DFT results

1. cubic Sc(BH4)3 in No. 226: r²SCAN E(VB) − E(VB−1) 0.00 eV
2. K2MgZr2S6 in C2/m: r2SCAN+rVV10 E(VB) − E(VB−1) 0.00 eV
3. monoclinic silver vanadium phosphorus oxide (Ag2VO2(PO4)) in No. 12: r²SCAN E(VB) − E(VB−1) 0.09 eV
4. orthorhombic Rb3TaS4 in No. 62: r2SCAN+rVV10 E(VB) − E(VB−1) 0.00 eV